Crystal, Space group, Functional, Result
BiOCl, R-3m, r²SCAN+rVV10, unit cell volume (hexagonal axes) 381.6 Å³; number of formula units Z 6
Te24O49, P1, r²SCAN+rVV10, unit cell volume 1097 Å³; number of atoms in the cell 73; volume per atom 15.03 Å³
NaLi2Nb3Rh3In3, Imm2, HSE06 hybrid DFT, unit cell volume (24 atoms) 383.2 Å³
CaAuBi, F-43m, PET-MAD-S 1.6 (machine-learned potential), unit cell volume 332.2 Å³; number of atoms in the cell 12
MgCd3O4, Cmc21, MACE-MPA-0 (machine-learned potential), unit cell volume (32 atoms) 499.8 Å³
rhombohedral YOCl, -, optPBE-vdW, "unit cell volume (hexagonal axes, 18 atoms) 356.5 Å³"
Y3Cu2Ge4, C2/m, r2SCAN meta-GGA, unit cell volume (18 atoms) 354.2 Å³; volume per atom 19.68 Å³
Al, -, LAK, unit cell volume 63.29 Å³; number of atoms in the cell 4; volume per atom 15.82 Å³
Sr4O3, P-43m, N12, unit cell volume 181.1 Å³; number of formula units Z 1
YAu2, I4/mmm, r2SCAN meta-GGA, unit cell volume (6 atoms) 125.2 Å³
Al3B2As5, I-4m2, SCAN, unit cell volume 377.5 Å³; number of atoms in the cell 20; volume per atom 18.88 Å³
K2NiF4-type Rb2ZnF4, I4/mmm, HSE06 hybrid DFT, unit cell volume 239.9 Å³; number of formula units Z 2
MgTa3C, Pm-3m, DFT-LDA, unit cell volume 78.06 Å³; number of formula units Z 1; volume per atom 15.61 Å³
Hf2SnS4Se2, Cm, r²SCAN+D3(BJ), unit cell volume (18 atoms) 428.4 Å³
Mg2Si2PSb3, C2, MACE-MPA-0 (machine-learned potential), unit cell volume 444.4 Å³; number of formula units Z 2
M-type LuTaO4, C2/c, SevenNet-0 (machine-learned potential), unit cell volume 288.2 Å³; number of formula units Z 4
BaCu2InS4, I-42m, N12, unit cell volume 345.3 Å³; number of formula units Z 2
spinel Hf3N4, -, DFT (PBE), unit cell volume 748.0 Å³; number of atoms in the cell 56; volume per atom 13.36 Å³
Zr4V4Ge3Si, Pmmn, r2SCAN meta-GGA, unit cell volume 403.2 Å³; number of formula units Z 2
Fe3Co4Sb, P4/mmm, r2SCAN meta-GGA, unit cell volume 100.1 Å³; number of formula units Z 1
chalcopyrite LiGaTe2, I-42d, PET-MAD-S 1.6 (machine-learned potential), unit cell volume (Z = 4) 478.9 Å³
V4CoAg, P4/mmm, r²SCAN+rVV10, unit cell volume 79.29 Å³; number of formula units Z 1
pyrite-type CdS2, Pa-3, DFT (PBEsol), unit cell volume 248.7 Å³; number of atoms in the cell 12
ZrTa2B7, C2/m, r2SCAN meta-GGA, unit cell volume 387.6 Å³; number of formula units Z 4; volume per atom 9.690 Å³